## hexagonal BiSnCu2 (No. 187)
RPBE results
unit-cell volume: 85.88 Å³
number of formula units Z: 1

## HfSn2S2Se4 (P3m1)
rVV10 results
unit cell volume: 230.6 Å³
number of atoms in the cell: 9

## antiperovskite Ca3NSb
GGA-PBE results
cell volume V: 115.7 Å³
number of atoms in the cell: 5
volume per atom: 23.15 Å³

## Sc3FeGa3Ge2 (P-62m)
r²SCAN results
unit cell volume (Z = 1): 152.5 Å³

## orthorhombic WY2O6 (No. 19)
r²SCAN+rVV10 results
conventional cell volume (36 atoms): 463.3 Å³

## La3HgO2 (C2/m)
r²SCAN results
cell volume (24 atoms): 643.0 Å³

## trigonal Mo2SSe3 (No. 164)
GFN1-xTB (tight binding) results
remark: doubtful: it relaxed to a cell whose proportions differ from the given one's by over 8%
cell volume V (12 atoms): 236.2 Å³
volume per atom: 19.68 Å³

## alpha-cristobalite GeO2 (No. 92)
PBE+D3(BJ) results
volume of the conventional unit cell: 169.1 Å³
number of atoms in the cell: 12
volume per atom: 14.10 Å³

## Cs2MgCdAs2 (P-4m2)
r²SCAN results
unit cell volume: 188.9 Å³
number of atoms in the cell: 6
volume per atom: 31.49 Å³

## MoReS4 (Pmmn)
LDA results
unit cell volume (Z = 2): 198.8 Å³

## monoclinic RhAl2Se5 (No. 12)
r²SCAN+rVV10 results
cell volume V: 697.3 Å³
number of formula units Z: 4

## tetragonal Sn2Au7AgSb2 (No. 139)
r²SCAN results
cell volume (24 atoms): 545.0 Å³

## monoclinic MgSrF4 (No. 4)
r²SCANh results
unit cell volume: 943.9 Å³
number of atoms in the cell: 72

## tetragonal ZnLiAs (No. 129)
r²SCAN results
unit cell volume: 104.3 Å³
number of atoms in the cell: 6

## LaPdZn2Al (Imm2)
GGA-PBEsol results
volume of the conventional unit cell (Z = 2): 191.8 Å³

## In3B5N8 (P3m1)
PBE+D3(BJ) results
unit-cell volume (Z = 1): 182.8 Å³
volume per atom: 11.42 Å³

## orthorhombic Zn3MgNa2Rb2As4 (No. 42)
vdW-DF2 results
cell volume: 1328 Å³
number of formula units Z: 4
volume per atom: 27.66 Å³

## triclinic ZnMg4STe4 (No. 1)
r²SCAN+rVV10 results
unit cell volume: 298.6 Å³
number of formula units Z: 1

## LaN2 (Fm-3m)
AM05 results
cell volume V (12 atoms): 190.6 Å³

## monoclinic TaBiPb2O6 (No. 12)
rev-vdW-DF2 results
cell volume: 308.7 Å³
number of atoms in the cell: 20

## monoclinic Al3GaBN5 (No. 8)
r²SCAN results
cell volume (20 atoms): 192.6 Å³

## hexagonal TaN (No. 186)
LDA results
conventional cell volume: 49.93 Å³
number of formula units Z: 2

## Zr3Te2 (I4/mmm)
LDA results
volume of the unit cell: 237.2 Å³
number of formula units Z: 2

## monoclinic ZnCu8Sr7O16 (No. 8)
HSE results
unit cell volume (Z = 2): 837.1 Å³

## monoclinic Cu3Ni4Co5 (No. 8)
EAM (force field) results
volume of the unit cell: 270.2 Å³
number of atoms in the cell: 24
volume per atom: 11.26 Å³

## orthorhombic AlIrLa (No. 62)
GGA-PBEsol results
volume of the conventional unit cell: 244.7 Å³
number of formula units Z: 4

## La4SnSiGe4 (P4/m)
PET-OMat-S (machine-learned potential) results
unit cell volume: 257.1 Å³
number of formula units Z: 1

## monoclinic AlGaB2As4 (No. 6)
PET-OMat-S (machine-learned potential) results
unit-cell volume: 149.6 Å³
number of formula units Z: 1

## marcasite-type RuSb2 (Pnnm)
r²SCAN+rVV10 results
unit cell volume: 127.6 Å³
number of formula units Z: 2
volume per atom: 21.27 Å³

## Cs2RbGaF6 (Fm-3m)
TM results
volume of the conventional unit cell: 756.5 Å³
number of formula units Z: 4

## monoclinic SiGe2C2 (No. 8)
PET-OMAD-S (machine-learned potential) results
cell volume (Z = 4): 266.5 Å³
volume per atom: 13.33 Å³

## rhombohedral AlRuIrTa (No. 160)
MACE-MPA-0 (machine-learned potential) results
volume of the conventional unit cell (hexagonal axes): 177.5 Å³
number of formula units Z: 3